[r²SCAN] PdSc6S4 in Cmcm, No. 63: distance to the convex hull = 2 meV per atom, atomization energy per atom = 5.37 eV atom⁻¹, electronic density of states at the Fermi level N(E_F) = 0.48 per eV per atom, γ_band = 12.5 mJ/(mol K²), density = 4.06 g/cm^3
[a learned potential, harmonic, on a structure that the potential relaxed and DFT didn't] C40 VSi2 in P6422: MLIP ratio of the top to the bottom of the first phonon gap (1 if gapless) = 1, E_ZP (ML potential) = 56.5 meV per atom, vibrational entropy at 298 K by a learned potential = 55.8 J/(mol K); vs experiment: standard entropy 59 J/(mol K) (hexagonal, 298 K)
[PBEsol+DMFT] NbAuAg in Cmme: Sommerfeld coefficient = 3.513 mJ/(mol K²)
[r2SCAN+U] Ba3NiIr2O9 in P63/mmc, No. 194: C_V,m at 50 K = 75 J/(mol K), C_V,m at 100 K = 164 J/(mol K), C_V,m at 200 K = 264 J/(mol K), C_V,m at 298 K = 310 J/(mol K), C_V,m at 600 K = 356 J/(mol K), C_V,m at 1000 K = 368 J/(mol K)